Simulation summary

disilicon dinitride oxide (Si2ON2) [Cmc2_1, #36], substitutional copper on the silicon site by r2SCAN with HSE06 band edges -> E(+/0) - E_VBM 0.48 eV, E_CBM - E(+/0) 6.12 eV, E(0/-) - E_VBM 1.67 eV, E_CBM - E(0/-) 4.94 eV, E(-/2-) - E_VBM 3.13 eV, E_CBM - E(-/2-) 3.48 eV
NbIr5 [Cmmm] by MACE-MPA-0 (machine-learned potential) -> lowest Γ-point phonon frequency excluding acoustic modes (imaginary reported as negative) 94.75 cm⁻¹